DFT results

DFT-r2SCAN run on (011) VSr₂Cl₆ surface (P2₁/c, #14) finished: surface energy σ = 0.3 J m-2
r²SCAN+rVV10 run on (101) AlCa₃Sb₃ surface (Pnma, #62), outermost layer half a layer of Ca₂Sb₂, subsurface Ca finished: surface energy σ = 0.7 J m-2